a thermal average over PBEsol's bands (fitted to HSE06's, with spin-orbit coupling) predicts that Be2SeS [#115] has a valence-band conductivity effective mass based on HSE06 bands of 0.620 m₀.